We ran r2SCAN meta-GGA on the 193Ir Mössbauer spectrum of Ir₃Rh₃Np₂ (Pmmm) and found that its mean IS (vs. metallic Ir) is 0.86 mm/s. When tetraphosphorus trisulfide diiodide (I4̄2d) is calculated with r²SCAN+rVV10, the average Bader volume of P is 20.2 Å^3, the average Bader volume of S is 28.0 Å^3 and the average Bader volume of I is 46.1 Å^3. We ran r2SCAN meta-GGA on Ru2HfSi (P4/mmm) and found that its real dielectric function ε1(633 nm) is 14 and its imaginary permittivity ε″ at 633 nm is 16. We ran r2SCAN meta-GGA on Al₁₂IrY₄ (Im3̄m) and found that its electronic DOS at the Fermi energy is 0.27 per eV per atom. We ran MEAM (force field) on MnFe4 (Fmmm) and found that its mean atomic volume is 12 A^3/atom. We ran r2SCAN meta-GGA on VMnMgS₄ (Imm2) and found that its mean onsite force constant of the magnesium atoms is 107 N/m, its mean onsite force constant of the manganese atoms is 134 N/m, its mean onsite force constant of the vanadium atoms is 148 N/m and its mean onsite force constant of the sulfur atoms is 117 N/m. When RbLiHfSe3 (P21/m) is calculated with r²SCAN+rVV10, the 4p-projected electron count per Rb site in the occupied bands is 6.0, the Rb 4p-band center vs. VBM (occupied states) is -10.65 eV, the 5d-projected electron count per Hf site in the occupied bands is 2.6, the 4p-projected electron count per Se site in the occupied bands is 4.9 and the Se 4p-band center vs. VBM (occupied states) is -1.97 eV. When dhcp aluminum (P6₃/mmc) is calculated with r2SCAN meta-GGA, the elastic constant C11 is 153 GPa, the elastic constant C12 is 65.9 GPa, the elastic constant C13 is 58.0 GPa, the elastic constant C33 is 154 GPa and the elastic constant C44 is 38.7 GPa. We ran r²SCAN with HSE06 band edges on Sn on N's site in Sn2O(CN2) (Pccn) and found that its zero-phonon line for hole capture in charge state -1 is 1.10 eV, its lattice relaxation energy for hole capture by the -1 charge state is 0.40 eV, its avg. phonon energy (h⁺ capture at q = -1) is 55 meV, its classical barrier ΔEb for non-radiative hole capture in the -1 charge state is 0.31 eV, its luminescence band maximum for radiative capture of a hole by the defect with charge -1 is 0.71 eV and its emission FWHM at 300 K for hole capture in charge state -1 is 0.39 eV. When Ba3SrCa2W2O12 (P1) is calculated with r²SCAN+rVV10, the E_f is -3.1 eV/atom. When Bi₂PdCs₂ (Cmcm) is calculated with r²SCAN+rVV10, the average electron effective mass is 0.28 m0. We ran r2SCAN meta-GGA on AlIn₅Y₆ (Cmmm) and found that its imaginary part of the interband dielectric function at 0.5 eV is 9.8, its imaginary part of the interband dielectric function at 0.75 eV is 14, its imaginary part of the interband dielectric function at 1 eV is 33, its imaginary part of the interband dielectric function at 1.25 eV is 44, its imaginary part of the interband dielectric function at 1.5 eV is 35 and its imaginary part of the interband dielectric function at 2 eV is 25. When AgCs₂F₄ (Cmce) is calculated with r2SCAN meta-GGA, the Pugh ratio (K/G) is 2.60, the vl is 3.05 km/s, the S-wave velocity VS is 1.53 km/s, the mean sound velocity vm is 1.72 km/s, the Debye temperature TD is 185 K and the minimum phonon thermal conductivity is 0.44 W m-1 K-1. We ran r²SCAN+rVV10 on C₁₂H₈FeN₄S₂ (C2/c) and found that its me* along b is 0.81 m0, its electron effective mass along a direction 11° from [001] is 2.5 m0 and its electron mass in a direction 11° away from the perpendicular to the b–c plane is 9.8 m0. We ran r²SCAN with spin–orbit coupling on free holes in Bi₄Pd₄Zr₃ (I4̄2m) (remark: The undoped crystal's own electrons and holes change the coefficient by 10 μV/K or more up to 10¹⁹ per cm³ at 600 K and up to 10²⁰ at 900 K, and the second set's often at heavier doping and lower temperature too. Those values, of which some even have their sign reversed, hang on the gap, and on giving electrons and holes the same relaxation time. HSE06 gives these bands a gap of 0.54 eV) and found that its maximum power factor divided by relaxation time at 300 K with a Seebeck coefficient magnitude of at least 100 μV/K is 11 ×10¹⁰ W/(m K² s). When Ti₄O₂PSe (P6̄m2) is calculated with TPSS, the average DOS within approximately ±0.2 eV of the Fermi level is 0.644 states/eV per atom. We ran r2SCAN meta-GGA on kappa-aluminum oxide and found that its conduction-band Fröhlich electron–phonon coupling constant is 1.92, its electron polaron binding energy Ep is 177 meV, its polaron mass for electrons is 0.57 m0 and its mean polar LO phonon energy is 90 meV. We ran r2SCAN meta-GGA on Zr₃Sb₅ (P4̄n2) and found that its electronic DOS at the Fermi energy is 0.39 per eV per atom. We ran rVV10 on NbHf₂As (P4/mmm) and found that its E_f is -0.4 eV/atom. We ran r2SCAN meta-GGA on Hf6IrN (P-1) and found that its mean atomic volume is 19 A^3/atom. We ran r²SCAN+rVV10 on P21/c MoO2(100) on P-62m CaP(10-10), fit 2 and found that its shortest interatomic distance across the interface is 2.19 Å and its potential step due to the interface dipole is 1.17 eV. We ran r²SCAN+rVV10 on an AuSn₄(110)/MgO(100) stack, fit 2 and found that its shortest interatomic distance across the interface is 2.49 Å and its potential step due to the interface dipole is 1.26 eV. When Ir₂VTaO₈ (Immm) ((001)-plane biaxial strain: +1%, cell clamped out of plane) is calculated with GGA-PBEsol, the lowest zone-centre optic mode frequency (negative when imaginary) is 50.99 cm^-1. We ran r2SCAN meta-GGA on Pt₄RuW₅ (P4/mmm) and found that its electronic DOS at the Fermi energy is 0.56 per eV per atom. When BaPd2As2 (P4/mmm) (at 3 GPa) is calculated with WC, the mean atomic volume is 21 A^3/atom. We ran HSE06 with spin–orbit coupling on electrons in K2NiAs2 (Cmcm) and found that its thermoelectric power at 600 K and a carrier density of 1e+18 cm⁻³ is -584 uV/K, its thermoelectric power at 600 K and a carrier density of 1e+19 cm⁻³ is -386 uV/K, its thermoelectric power at 600 K and a carrier density of 1e+20 cm⁻³ is -196 uV/K and its thermoelectric power at 600 K and a carrier density of 1e+21 cm⁻³ is -86 uV/K. We ran r2SCAN meta-GGA on AlGa₂ZnY (I4̄m2) and found that its 4p-projected electron count per Ga site in the occupied bands is 2.7, its band center ε_4p − EF of occupied Ga states is -3.73 eV, its 3p-projected electron count per Al site in the occupied bands is 2.3 and its band center ε_3p − EF of occupied Al states is -4.51 eV. We ran r2SCAN meta-GGA on Mg₂NF (I4₁/amd) and found that its mean onsite force constant of the magnesium atoms is 170 N/m, its mean onsite force constant of the nitrogen atoms is 232 N/m and its mean onsite force constant of the fluorine atoms is 82 N/m. We ran r2SCAN meta-GGA on RbIO3 (R3m) and found that its average Rb Bader charge is 0.89 e, its average I Bader charge is 2.67 e and its average O Bader charge is -1.18 e. When VHf₂B₆ (P6/mmm) is calculated with r²SCAN+rVV10, the shear modulus μ is 250 GPa and the Young's modulus is 572 GPa. We ran HSE06 hybrid DFT on CdMgPd₄Pt₄ (C2/m) and found that its calculated bandgap is 0.0 eV. We ran r2SCAN meta-GGA on the (11-20) surface of AuCoS2 (P63/mmc) (6.6 Å film) and found that its surface energy σ is 0.9 J m⁻².